Computed values

Crystal & Symmetry & Functional & Result \\
\hline
Ba₈MgIn₂ & Immm, no. 71 & r2SCAN meta-GGA & magnitude of the In quadrupole coupling constant 85.2 MHz; highest In NQR frequency 13.3 MHz \\
YbPd2Ge2 & I4/mmm & r2SCAN meta-GGA & magnitude of the Ge quadrupole coupling constant 20.2 MHz; highest Ge NQR frequency 3.36 MHz \\
Ti₆AuZn & Pm-3, no. 200 & r2SCAN meta-GGA & magnitude of the Zn quadrupole coupling constant 0.454 MHz; highest Zn NQR frequency 0.129 MHz \\
Th₂NbB₆C₃ & P6/mmm, no. 191 & r2SCAN meta-GGA & magnitude of the Nb quadrupole coupling constant 47.2 MHz; highest Nb NQR frequency 7.87 MHz; B-site Vzz 0.90 ×10²¹ V/m²; asymmetry parameter of the electric field gradient at B 0.34; magnitude of the B quadrupole coupling constant 0.881 MHz; highest B NQR frequency 0.449 MHz \\
Zr₂TiSn & P4/mmm, no. 123 & r2SCAN meta-GGA & magnitude of the Ti quadrupole coupling constant 15.6 MHz; highest Ti NQR frequency 3.34 MHz; Sn-site Vzz -2.15 ×10²¹ V/m²; asymmetry parameter of the electric field gradient at Sn 0.00 \\
C₁₄H₁₀F₂N₂O₂ & P2₁/c, no. 14 & r2SCAN+rVV10 & magnitude of the N quadrupole coupling constant 4.57 MHz; highest N NQR frequency 4.46 MHz; F-site Vzz 27.4 ×10²¹ V/m²; asymmetry parameter of the electric field gradient at F 0.17 \\
MnPtTiO₆ & P-31c, no. 163 & r2SCAN+U & magnitude of the Ti quadrupole coupling constant 6.26 MHz; highest Ti NQR frequency 1.34 MHz; O-site Vzz 12.6 ×10²¹ V/m²; asymmetry parameter of the electric field gradient at O 0.89; magnitude of the O quadrupole coupling constant 7.77 MHz; highest O NQR frequency 2.09 MHz \\
Zr₂TiNiPd₃As₄ & Pm, no. 6 & r2SCAN meta-GGA & magnitude of the Ni quadrupole coupling constant 2.20 MHz; highest Ni NQR frequency 1.24 MHz \\
In2GaSn2 & C2/m & r2SCAN meta-GGA & magnitude of the Ga quadrupole coupling constant 11.9 MHz; highest Ga NQR frequency 6.00 MHz; Sn-site Vzz -4.25 ×10²¹ V/m²; asymmetry parameter of the electric field gradient at Sn 0.30 \\
Ba₂In₂Sn₂As & C2/m, no. 12 & r2SCAN meta-GGA & magnitude of the As quadrupole coupling constant 151 MHz; highest As NQR frequency 75.5 MHz \\
LaAu₄Ge₂ & P4₂/mnm, no. 136 & r2SCAN meta-GGA & magnitude of the Ge quadrupole coupling constant 40.1 MHz; highest Ge NQR frequency 6.63 MHz \\
LaPd₄Pt₂ & I4/mmm, no. 139 & r2SCAN meta-GGA & magnitude of the Pd quadrupole coupling constant 154 MHz; highest Pd NQR frequency 43.9 MHz \\
CsAg₄Mn₃Cl₁₂ & R32, no. 155 & r2SCAN+U+rVV10 & magnitude of the Mn quadrupole coupling constant 1.22 MHz; highest Mn NQR frequency 0.329 MHz \\
La₆Ge₂NS & P2₁/c, no. 14 & r2SCAN+rVV10 & magnitude of the N quadrupole coupling constant 0.356 MHz; highest N NQR frequency 0.354 MHz; S-site Vzz -1.27 ×10²¹ V/m²; asymmetry parameter of the electric field gradient at S 0.81; magnitude of the S quadrupole coupling constant 2.14 MHz; highest S NQR frequency 1.18 MHz \\
NaGd2F7 & R-3m & r2SCAN meta-GGA & magnitude of the Gd quadrupole coupling constant 502 MHz; highest Gd NQR frequency 251 MHz \\
C₁₁H₁₄AuCl₄NOS & P-1, no. 2 & r2SCAN+rVV10 & magnitude of the O quadrupole coupling constant 11.4 MHz; highest O NQR frequency 3.09 MHz; S-site Vzz 16.2 ×10²¹ V/m²; asymmetry parameter of the electric field gradient at S 0.44; magnitude of the S quadrupole coupling constant 27.2 MHz; highest S NQR frequency 14.0 MHz \\
Rb2ZrF6 & P-3m1 & r2SCAN meta-GGA & magnitude of the Zr quadrupole coupling constant 20.3 MHz; highest Zr NQR frequency 6.08 MHz; F-site Vzz 1.93 ×10²¹ V/m²; asymmetry parameter of the electric field gradient at F 0.40 \\
NaCoRhF₆ & P312, no. 149 & r2SCAN+U & magnitude of the Co quadrupole coupling constant 98.8 MHz; highest Co NQR frequency 21.2 MHz; Rh-site Vzz -2.97 ×10²¹ V/m²; asymmetry parameter of the electric field gradient at Rh 0.00; F-site Vzz 12.7 ×10²¹ V/m²; asymmetry parameter of the electric field gradient at F 0.71 \\
Ba5Cu2In & I4/mcm & r2SCAN meta-GGA & magnitude of the In quadrupole coupling constant 33.8 MHz; highest In NQR frequency 5.64 MHz \\
hexagonal LaBr₃ & P6₃/m, no. 176 & r2SCAN+rVV10 & magnitude of the Br quadrupole coupling constant 63.7 MHz; highest Br NQR frequency 33.4 MHz \\
Sr₂IrBiN & P4/mmm, no. 123 & r2SCAN+rVV10 & magnitude of the Bi quadrupole coupling constant 740 MHz; highest Bi NQR frequency 123 MHz; N-site Vzz -5.97 ×10²¹ V/m²; asymmetry parameter of the electric field gradient at N 0.00; magnitude of the N quadrupole coupling constant 2.95 MHz; highest N NQR frequency 2.21 MHz \\
Hg3(BO3)2 & R-3c & r2SCAN+rVV10 & magnitude of the O quadrupole coupling constant 5.34 MHz; highest O NQR frequency 1.53 MHz \\
C₂₈H₁₈Cl₆Cu₂N₂O₁₆ & P-1, no. 2 & r2SCAN+rVV10 & magnitude of the Cu quadrupole coupling constant 78.4 MHz; highest Cu NQR frequency 39.6 MHz \\
NbOIBrCl & C2, no. 5 & r2SCAN+rVV10 & magnitude of the O quadrupole coupling constant 1.05 MHz; highest O NQR frequency 0.309 MHz; I-site Vzz 22.9 ×10²¹ V/m²; asymmetry parameter of the electric field gradient at I 0.67; magnitude of the I quadrupole coupling constant 381 MHz; highest I NQR frequency 107 MHz \\